DFT results

Experiment gives Ni3Si (Pm-3m) a band gap of 0 eV (metallic, no gap). When Ni3Si in Pm-3m is calculated with PBEsol+DMFT at 600 K with a fixed double counting, paramagnetic, the band gap of the paramagnetic state from DMFT is 0.0 eV, the DFT+DMFT mass enhancement factor is 1.49, the Sommerfeld constant per formula unit calculated within DMFT is 7.2 mJ/(mol K²), the largest DMFT instantaneous on-site magnetic moment (z component) is 1.00 μB and the largest dynamically screened local magnetic moment along a single axis in the paramagnetic phase (DMFT) is 0.07 μB. We ran r²SCAN with HSE06 band edges on a Zn-on-Sn antisite defect in Zn2SnSiN4 in Pmn2_1 (remark: further charges may be stable) and found that its transition level ε(-/2-) measured from the VBM is 1.03 eV and its transition level ε(-/2-) measured down from the CBM is 1.52 eV. We ran r2SCAN on Sc2HfZnN in P4/mmm and found that its electric field gradient Vzz at Sc is -7.13 ×10²¹ V/m², its scandium electric field gradient (EFG) asymmetry parameter is 0.27, its modulus of the scandium nuclear quadrupole coupling e²Qq/h is 37.9 MHz, its Sc NQR frequency ν_NQR (highest line) is 8.07 MHz, its electric field gradient Vzz at Hf is -43.7 ×10²¹ V/m² and its hafnium electric field gradient (EFG) asymmetry parameter is 0.00. When Ca2SnGeAs4 in I-4 is calculated with HSE06, the computed energy band gap is 1.4 eV.